DFT results

| Crystal | Space group | System | Method | Remark | Result |
|---|---|---|---|---|---|
| tetragonal CdRb3H5 | I4/mcm | +1.6% biaxial strain in the (001) plane | revM06 | - | calculated smallest direct gap 5.726 eV |
| CaMg2N2 | P-3m1 | electrons | HSE06 + spin-orbit coupling | - | Seebeck coefficient at 600 K (doping 1e+18 per cm³) -409 μV/K; Seebeck coefficient at 600 K (doping 1e+19 per cm³) -220 μV/K; Seebeck coefficient at 600 K (doping 1e+20 per cm³) -110 μV/K |
| Ni2Si (101) on top of rhombohedral MoS2 (0001) | - | - | r²SCAN+rVV10 with HSE06 band edges | this method failed a lab check: a barrier's change between two metals on one substrate | electron barrier 0.568 eV; hole barrier 0.843 eV |
| monoclinic Sn2AuNi3Sb | Cm | - | r2SCAN | - | energy of formation -0.14 eV per atom |
| BaCO3 | R3m | - | r2SCAN | - | rms displacement at 298 K (Ba, c) 0.110 Å; rms displacement at 298 K (Ba, perpendicular to c) 0.090 Å; rms displacement at 298 K (C, c) 0.110 Å; rms displacement at 298 K (C, perpendicular to c) 0.091 Å; rms displacement at 298 K (O, c) 0.153 Å; rms displacement at 298 K (O, perpendicular to c) 0.104 Å |
| monoclinic Bi3Ba4SbO12 | C2/m | - | HSE06 | - | calculated band gap with spin-orbit coupling 1.33 eV |
| rhombohedral MnSr7Ba24O32 | R3m | - | r2SCAN | - | density 5.69 g/cm³; energy above competing phases 49 meV/atom; cohesive energy 5.17 eV/atom |
| cubic Co21Sc2B6 | Fm-3m | - | r2SCAN | - | shear modulus 85 GPa |
| AgPbF6 | P-1 | - | HSE06 | - | calculated band gap 2.45 eV |
| monoclinic NpLiRbCl5 | C2/c | - | r²SCAN+rVV10 shifted to the HSE06 gap | - | refractive index at long wavelengths 1.63; electronic permittivity 2.66; refractive index at 589 nm 1.65; birefringence at long wavelengths 0.031; birefringence at 589 nm 0.035; Abbe number 42 |
| HfNi6Sn | P4/mmm | 119Sn Mössbauer spectrum | r2SCAN | - | isomer shift against CaSnO3 or SnO2 (Sn) 1.38 mm/s; quadrupole splitting (Sn) -0.06 mm/s; field gradient Vzz (Sn) 0.72 ×10²¹ V/m²; field gradient's asymmetry (Sn) 0.00 |
| rhombohedral Zn4PbSSe4 | R3m | - | LDA | - | hole mass (harmonic mean over directions) 0.382 m_e |